Computed values

## LiCl·2H2O (P21/c)
r²SCAN+rVV10 results
energy above the convex hull: 0.0 meV atom⁻¹
crystal binding energy relative to isolated atoms: 3.60 eV atom⁻¹
density: 1.70 g/cm3

## tetragonal Ga4Ta2Sc (I4/mmm), +1.5% (001) biaxial strain
r²SCAN results
strain perpendicular to the (001) plane: -0.749 %

## CePdZn (P-62m)
r²SCAN results
formation enthalpy: -0.7 eV atom⁻¹

## PrScO3 (Pnma), element: O
harmonic phonons in HSE06 (as a correction to r²SCAN's) results
HSE06 frequency of the softest zone-centre optic mode (negative when imaginary): 93 cm^-1
HSE06 hybrid-functional frequency of the top Gamma-point mode excluding the LO shift: 675 cm^-1
lowest phonon frequency at cell-doubling wavevectors (HSE06, negative if imaginary): 74 cm^-1
minimum phonon frequency ω_min from the HSE06 hybrid functional (negative if imaginary, otherwise 0): 0 cm^-1
highest HSE06 phonon frequency: 675 cm^-1
average vibrational frequency calculated with the HSE06 hybrid functional: 325 cm^-1